First-principles data

1. La3TaO7 (Cmmm), holes: r²SCAN + SOC thermopower at 900 K for a doping level of 1e+18 cm⁻³ 837 μV K⁻¹, thermopower at 900 K for a doping level of 1e+19 cm⁻³ 639 μV K⁻¹, thermopower at 900 K for a doping level of 1e+20 cm⁻³ 441 μV K⁻¹, thermopower at 900 K for a doping level of 1e+21 cm⁻³ 245 μV K⁻¹
2. rocksalt lanthanum phosphide, n-type carriers: r²SCAN + SOC (remark: The undoped crystal's own electrons and holes change the coefficient by 10 μV/K or more up to 10¹⁹ per cm³ at 300 K, up to 10¹⁹ at 600 K and up to 10²⁰ at 900 K, and the second set's often at heavier doping and lower temperature too. Those values hang on the gap, and on giving electrons and holes the same relaxation time. r2SCAN usually makes a gap too narrow. HSE06 gives these bands a gap of 0.07 eV) thermopower at 900 K for a doping level of 1e+18 cm⁻³ -37 μV K⁻¹, thermopower at 900 K for a doping level of 1e+19 cm⁻³ -50 μV K⁻¹, thermopower at 900 K for a doping level of 1e+20 cm⁻³ -121 μV K⁻¹, thermopower at 900 K for a doping level of 1e+21 cm⁻³ -66 μV K⁻¹
3. defect chalcopyrite zinc gallium selenide, holes: r²SCAN + SOC thermopower at 900 K for a doping level of 1e+18 cm⁻³ 714 μV K⁻¹, thermopower at 900 K for a doping level of 1e+19 cm⁻³ 516 μV K⁻¹, thermopower at 900 K for a doping level of 1e+20 cm⁻³ 322 μV K⁻¹, thermopower at 900 K for a doping level of 1e+21 cm⁻³ 152 μV K⁻¹
4. Bi4 Mg1 O8 (P-1, No. 2), n-type carriers: r²SCAN + SOC (remark: The undoped crystal's own electrons and holes change the coefficient by 10 μV/K or more up to 10¹⁸ per cm³ at 900 K, and the second set's often at heavier doping and lower temperature too. Those values hang on the gap, and on giving electrons and holes the same relaxation time. r2SCAN usually makes a gap too narrow. HSE06 gives these bands a gap of 1.68 eV) thermopower at 900 K for a doping level of 1e+18 cm⁻³ -571 μV K⁻¹, thermopower at 900 K for a doping level of 1e+19 cm⁻³ -479 μV K⁻¹, thermopower at 900 K for a doping level of 1e+20 cm⁻³ -285 μV K⁻¹, thermopower at 900 K for a doping level of 1e+21 cm⁻³ -108 μV K⁻¹
5. YScO2Se (P21/m), electrons: HSE06 + SOC thermopower at 900 K for a doping level of 1e+18 cm⁻³ -659 μV K⁻¹, thermopower at 900 K for a doping level of 1e+19 cm⁻³ -461 μV K⁻¹, thermopower at 900 K for a doping level of 1e+20 cm⁻³ -268 μV K⁻¹, thermopower at 900 K for a doping level of 1e+21 cm⁻³ -110 μV K⁻¹
6. O8 Ta2 Zn3 (C2/c, No. 15), n-type carriers: HSE06 + SOC thermopower at 900 K for a doping level of 1e+18 cm⁻³ -694 μV K⁻¹, thermopower at 900 K for a doping level of 1e+19 cm⁻³ -496 μV K⁻¹, thermopower at 900 K for a doping level of 1e+20 cm⁻³ -305 μV K⁻¹, thermopower at 900 K for a doping level of 1e+21 cm⁻³ -142 μV K⁻¹
7. CuAu-ordered GaAs0.5P0.5 (P-4m2, No. 115), holes: HSE06 + SOC thermopower at 900 K for a doping level of 1e+18 cm⁻³ 642 μV K⁻¹, thermopower at 900 K for a doping level of 1e+19 cm⁻³ 445 μV K⁻¹, thermopower at 900 K for a doping level of 1e+20 cm⁻³ 257 μV K⁻¹, thermopower at 900 K for a doping level of 1e+21 cm⁻³ 108 μV K⁻¹
8. MgMoO4·H2O (P-1, No. 2), n-type carriers: HSE06 + SOC thermopower at 900 K for a doping level of 1e+18 cm⁻³ -822 μV K⁻¹, thermopower at 900 K for a doping level of 1e+19 cm⁻³ -624 μV K⁻¹, thermopower at 900 K for a doping level of 1e+20 cm⁻³ -426 μV K⁻¹, thermopower at 900 K for a doping level of 1e+21 cm⁻³ -230 μV K⁻¹
9. pseudocubic Si3P4 (P-43m, No. 215), n-type carriers: r²SCAN + SOC (remark: The undoped crystal's own electrons and holes change the coefficient by 10 μV/K or more up to 10¹⁸ per cm³ at 600 K and up to 10¹⁹ at 900 K, and the second set's often at heavier doping and lower temperature too. Those values hang on the gap, and on giving electrons and holes the same relaxation time. r2SCAN usually makes a gap too narrow. HSE06 gives these bands a gap of 1.02 eV) thermopower at 900 K for a doping level of 1e+18 cm⁻³ -11 μV K⁻¹, thermopower at 900 K for a doping level of 1e+19 cm⁻³ -276 μV K⁻¹, thermopower at 900 K for a doping level of 1e+20 cm⁻³ -252 μV K⁻¹, thermopower at 900 K for a doping level of 1e+21 cm⁻³ -109 μV K⁻¹
10. HfTiO4 (I41md), holes: r²SCAN + SOC thermopower at 900 K for a doping level of 1e+18 cm⁻³ 731 μV K⁻¹, thermopower at 900 K for a doping level of 1e+19 cm⁻³ 533 μV K⁻¹, thermopower at 900 K for a doping level of 1e+20 cm⁻³ 336 μV K⁻¹, thermopower at 900 K for a doping level of 1e+21 cm⁻³ 158 μV K⁻¹
11. Na3P3O6N3H3·H2O (C2, No. 5), holes: HSE06 + SOC (remark: The holes are so heavy that they may hop rather than move in bands, which the calculation assumes) thermopower at 900 K for a doping level of 1e+18 cm⁻³ 797 μV K⁻¹, thermopower at 900 K for a doping level of 1e+19 cm⁻³ 599 μV K⁻¹, thermopower at 900 K for a doping level of 1e+20 cm⁻³ 400 μV K⁻¹, thermopower at 900 K for a doping level of 1e+21 cm⁻³ 202 μV K⁻¹
12. TmCuPb (P63mc), holes: HSE thermopower at 900 K for a doping level of 1e+18 cm⁻³ -26 μV K⁻¹, thermopower at 900 K for a doping level of 1e+19 cm⁻³ -26 μV K⁻¹, thermopower at 900 K for a doping level of 1e+20 cm⁻³ -25 μV K⁻¹, thermopower at 900 K for a doping level of 1e+21 cm⁻³ 1 μV K⁻¹
13. triclinic La2W2O9, holes: HSE06 + SOC thermopower at 900 K for a doping level of 1e+18 cm⁻³ 760 μV K⁻¹, thermopower at 900 K for a doping level of 1e+19 cm⁻³ 561 μV K⁻¹, thermopower at 900 K for a doping level of 1e+20 cm⁻³ 363 μV K⁻¹, thermopower at 900 K for a doping level of 1e+21 cm⁻³ 167 μV K⁻¹
14. cubic magnesium stannide, n-type carriers: r²SCAN + SOC (remark: The undoped crystal's own electrons and holes change the coefficient by 10 μV/K or more up to 10¹⁹ per cm³ at 300 K, up to 10²⁰ at 600 K and up to 10²⁰ at 900 K, and the second set's often at heavier doping and lower temperature too. Those values hang on the gap, and on giving electrons and holes the same relaxation time. r2SCAN usually makes a gap too narrow. HSE06 gives these bands a gap of 0.03 eV) thermopower at 900 K for a doping level of 1e+18 cm⁻³ -58 μV K⁻¹, thermopower at 900 K for a doping level of 1e+19 cm⁻³ -75 μV K⁻¹, thermopower at 900 K for a doping level of 1e+20 cm⁻³ -175 μV K⁻¹, thermopower at 900 K for a doping level of 1e+21 cm⁻³ -114 μV K⁻¹
15. Ag2 Cd1 Se2 Sn1 Te2 (Fmm2, No. 42), n-type carriers: r²SCAN + SOC (remark: The undoped crystal's own electrons and holes change the coefficient by 10 μV/K or more up to 10¹⁸ per cm³ at 300 K, up to 10¹⁹ at 600 K and up to 10¹⁹ at 900 K, and the second set's often at heavier doping and lower temperature too. Those values hang on the gap, and on giving electrons and holes the same relaxation time. r2SCAN usually makes a gap too narrow. HSE06 gives these bands a gap of 0.35 eV) thermopower at 900 K for a doping level of 1e+18 cm⁻³ -41 μV K⁻¹, thermopower at 900 K for a doping level of 1e+19 cm⁻³ -73 μV K⁻¹, thermopower at 900 K for a doping level of 1e+20 cm⁻³ -119 μV K⁻¹
16. Na2PdP2O7 (C2/c), holes: r²SCAN + SOC (remark: The holes are so heavy that they may hop rather than move in bands, which the calculation assumes) thermopower at 900 K for a doping level of 1e+18 cm⁻³ 820 μV K⁻¹, thermopower at 900 K for a doping level of 1e+19 cm⁻³ 622 μV K⁻¹, thermopower at 900 K for a doping level of 1e+20 cm⁻³ 424 μV K⁻¹, thermopower at 900 K for a doping level of 1e+21 cm⁻³ 222 μV K⁻¹
17. O4 Sc4 Se3 (Amm2, No. 38), holes: HSE06 + SOC thermopower at 900 K for a doping level of 1e+18 cm⁻³ 668 μV K⁻¹, thermopower at 900 K for a doping level of 1e+19 cm⁻³ 471 μV K⁻¹, thermopower at 900 K for a doping level of 1e+20 cm⁻³ 275 μV K⁻¹, thermopower at 900 K for a doping level of 1e+21 cm⁻³ 103 μV K⁻¹
18. Ba3 Mo1 O6 (C2/m, No. 12), n-type carriers: HSE06 + SOC thermopower at 900 K for a doping level of 1e+18 cm⁻³ -706 μV K⁻¹, thermopower at 900 K for a doping level of 1e+19 cm⁻³ -508 μV K⁻¹, thermopower at 900 K for a doping level of 1e+20 cm⁻³ -315 μV K⁻¹, thermopower at 900 K for a doping level of 1e+21 cm⁻³ -141 μV K⁻¹
19. brannerite-type magnesium metavanadate, holes: r²SCAN + SOC thermopower at 900 K for a doping level of 1e+18 cm⁻³ 836 μV K⁻¹, thermopower at 900 K for a doping level of 1e+19 cm⁻³ 637 μV K⁻¹, thermopower at 900 K for a doping level of 1e+20 cm⁻³ 439 μV K⁻¹, thermopower at 900 K for a doping level of 1e+21 cm⁻³ 242 μV K⁻¹
20. Bi6O8S (R-3), holes: r²SCAN + SOC thermopower at 900 K for a doping level of 1e+18 cm⁻³ 793 μV K⁻¹, thermopower at 900 K for a doping level of 1e+19 cm⁻³ 595 μV K⁻¹, thermopower at 900 K for a doping level of 1e+20 cm⁻³ 396 μV K⁻¹, thermopower at 900 K for a doping level of 1e+21 cm⁻³ 197 μV K⁻¹
21. Ca2Sb2O7 (calcium pyroantimonate) (Fd-3m, No. 227), n-type carriers: HSE06 + SOC thermopower at 900 K for a doping level of 1e+18 cm⁻³ -483 μV K⁻¹, thermopower at 900 K for a doping level of 1e+19 cm⁻³ -288 μV K⁻¹, thermopower at 900 K for a doping level of 1e+20 cm⁻³ -118 μV K⁻¹
22. KAuTe (P63/mmc), holes: r²SCAN + SOC (remark: The undoped crystal's own electrons and holes change the coefficient by 10 μV/K or more up to 10²⁰ per cm³ at 300 K, up to 10²⁰ at 600 K and up to 10²⁰ at 900 K, and the second set's often at heavier doping and lower temperature too. Those values, of which some even have their sign reversed, hang on the overlap, and on giving electrons and holes the same relaxation time. r2SCAN can close a real gap) thermopower at 900 K for a doping level of 1e+18 cm⁻³ -59 μV K⁻¹, thermopower at 900 K for a doping level of 1e+19 cm⁻³ -53 μV K⁻¹, thermopower at 900 K for a doping level of 1e+20 cm⁻³ 35 μV K⁻¹, thermopower at 900 K for a doping level of 1e+21 cm⁻³ 79 μV K⁻¹
23. Ba3TiSn2O9 (P-3m1), electrons: r²SCAN + SOC thermopower at 900 K for a doping level of 1e+18 cm⁻³ -786 μV K⁻¹, thermopower at 900 K for a doping level of 1e+19 cm⁻³ -588 μV K⁻¹, thermopower at 900 K for a doping level of 1e+20 cm⁻³ -394 μV K⁻¹, thermopower at 900 K for a doping level of 1e+21 cm⁻³ -222 μV K⁻¹
24. CdBeSe2 (Pna21), electrons: HSE06 + SOC thermopower at 900 K for a doping level of 1e+18 cm⁻³ -429 μV K⁻¹, thermopower at 900 K for a doping level of 1e+19 cm⁻³ -238 μV K⁻¹, thermopower at 900 K for a doping level of 1e+20 cm⁻³ -88 μV K⁻¹